Simulation summary

## NaPtO$_{3}$ (R$\bar{3}$, no. 148)
r²SCAN results
formation energy from the elements: -0.95 eV/atom

## Mg$_{3}$La$_{4}$Ge (P4/mmm, no. 123)
MS-B86bl results
remark: doubtful: it includes the strain energy of another functional's geometry
formation energy from the elements: -0.29 eV/atom